Calculated properties

* monoclinic B₂S₂O₉ (C2, No. 5), calculated at 600 K: r²SCAN+rVV10 cubic-to-harmonic force ratio in percent at classical thermal displacements 18, percent of heat-carrying phonon scattering due to four-phonon processes 21, tunnelling contribution as a percentage of thermal conductivity 9
* rhombohedral GaInRh₂Sc₄ (R3̄m, No. 166): r²SCAN real part of the relative permittivity at 633 nm 1.2, imaginary dielectric function ε_2(633 nm) 6.1
* tetragonal CuAg₂SiSe₄ (I4̄, No. 82): r²SCAN compression modulus 61 GPa
* SrZrO3/LaLuO3 on LaLuO3(001): a dielectric-dependent hybrid + SOC valence band discontinuity ΔE_v (positive if higher in the first layer) -0.795 eV, computed E_g(first layer) 5.832 eV, computed E_g(second layer) 6.562 eV
* orthorhombic Al₄P₂AsSb (Pmm2, No. 25): r²SCAN effective mass of electrons 0.28 m_e
* rhombohedral AlZnCuSr (R3m, No. 160): r²SCAN avg. Bader charge (Sr) 1.35 e, avg. Bader charge (Cu) -1.29 e, avg. Bader charge (Zn) -0.93 e, avg. Bader charge (Al) 0.87 e
* monoclinic HfAgTeO₆ (C2/c, No. 15): r²SCAN enthalpy of formation -1.67 eV/atom
* Pb2MnO3 (Immm): r²SCAN (remark: not the ground state) softest optical mode frequency at q = 0 (negative if unstable) -109.3 cm⁻¹